First-principles data

copper vanadium selenide (space group No. 215), temperature: 300, bands: hse06, carriers: electrons, doping: 19; r²SCAN's bands fitted to HSE06's (with spin-orbit coupling); HSE06+SOC band gap of the bands used 1.69 eV
wurtzite-stannite Cu₂CdSiS₄; r²SCAN's bands fitted to HSE06's (with spin-orbit coupling); HSE06+SOC band gap of the bands used 2.33 eV
PbSn2GeTe4 (space group Cm), temperature: 600, bands: hse06, carriers: holes, doping: 19; r²SCAN's bands fitted to HSE06's (with spin-orbit coupling); HSE06+SOC band gap of the bands used 0.41 eV
rock-salt MgS (space group Fm-3m); r²SCAN's bands fitted to HSE06's (with spin-orbit coupling); HSE06+SOC band gap of the bands used 3.79 eV
GeSiSe₃ (space group No. 12); r²SCAN's bands fitted to HSE06's (with spin-orbit coupling); HSE06+SOC band gap of the bands used 1.55 eV
Cd2SbAs (space group Pca21); r²SCAN's bands fitted to HSE06's (with spin-orbit coupling); HSE06+SOC band gap of the bands used 0.47 eV
Y₂TeSe₂ (space group No. 71); r²SCAN's bands fitted to HSE06's (with spin-orbit coupling); HSE06+SOC band gap of the bands used 2.04 eV
Bi₂Nb₃Te₅ (space group No. 217), temperature: 600, bands: hse06, carriers: holes, doping: 19; r²SCAN's bands fitted to HSE06's (with spin-orbit coupling); HSE06+SOC band gap of the bands used 0.83 eV